We ran SevenNet-l3i5 (machine-learned potential) on Ga2SSeTe [Cm, No. 8] and found that its shear modulus (Hill average) is 13.50 GPa, its Young's modulus (Hill average) is 34.19 GPa, its Poisson's ratio (Hill average) is 0.267, its longitudinal speed of sound in a polycrystal is 3.070 km/s, its transverse speed of sound in a polycrystal is 1.732 km/s and its elastic Debye temperature is 189.1 K.
When BaPdSn2Ge [I4mm] is calculated with r2SCAN, the electrons per atom (filled shells, Sn 5p) is 2.7, the band centre from the Fermi level (filled shells, Sn 5p) is -3.00 eV, the electrons per atom (filled shells, Ge 4s) is 1.6, the band centre from the Fermi level (filled shells, Ge 4s) is -8.30 eV, the electrons per atom (filled shells, Ge 4p) is 3.0 and the band centre from the Fermi level (filled shells, Ge 4p) is -2.79 eV.
We ran r²SCAN+rVV10 on C10H8ClCuN2S [P-1, No. 2] and found that its nearest neighbours (H–C) is 1.08 Å, its nearest neighbours (N–C) is 1.34 Å, its nearest neighbours (C–S) is 1.70 Å, its nearest neighbours (N–Cu) is 2.03 Å and its nearest neighbours (Cu–Cl) is 2.32 Å.
We ran r²SCAN+U on Ca2O6ReTi [P21/m, No. 11] and found that its formation energy is -2.93 eV per atom.
We ran r2SCAN on PZn [Pbca, No. 61] and found that its energy above hull is 43 meV/atom, its cohesive energy is 2.68 eV/atom and its density is 4.66 g/cm³.
When antifluorite rubidium oxide (temp. 300 K) is calculated with r²SCAN+rVV10, the frequency below which heat is carried in 100 nm grains (50%) is 59 cm-1 and the frequency below which heat is carried in 100 nm grains (90%) is 110 cm-1.
We ran r2SCAN on orthorhombic vanadium pentoxide [Pmmn, No. 59] (+1.5% axial strain in the [010] direction) and found that its lowest optical phonon at the zone centre (negative if imaginary) is 68.03 cm⁻¹.
We ran r2SCAN on Ti6PdAu [Pm-3] and found that its plasma frequency is 2.12 eV, its rms Fermi velocity is 1.90 ×10⁵ m/s and its resistivity times mean free path is 22.3 ×10⁻¹⁶ Ω m².
We ran r²SCAN with HSE06 band edges on fluorine incorporated on the oxygen sublattice in scheelite-type dysprosium niobate and found that its unpaired electrons (charge +1) is 0.00 and its unpaired electrons (charge 0) is 1.
We ran r2SCAN on MgScZn [P63/mmc, No. 194] and found that its formation energy is -0.27 eV per atom.
When rock-salt neptunium monotelluride is calculated with r²SCAN+rVV10, the band centre from the Fermi level (filled shells, Te 5p) is -4.13 eV.
We ran r²SCAN+rVV10 on C8H10Cl2MnN4O2 [C2/c, No. 15] and found that its bulk modulus is 17 GPa.
When BiPrSe2 [R-3m, No. 166] is calculated with r²SCAN+rVV10, the shear modulus is 12 GPa and the Young's modulus is 33 GPa.
When AlRhRuSi [F-43m, No. 216] is calculated with r2SCAN, the formation energy is -0.84 eV per atom.
When C2CaO6Pb [R-3, No. 148] is calculated with r2SCAN, the energy above hull is 10 meV/atom, the cohesive energy is 5.67 eV/atom, the density is 4.54 g/cm³ and the formation energy with spin-orbit coupling is -1.918 eV/atom.
We ran r²SCAN+rVV10 on AgZnTe2 [I-42d] and found that its states at Fermi level with spin-orbit coupling is 0.61 per eV per atom.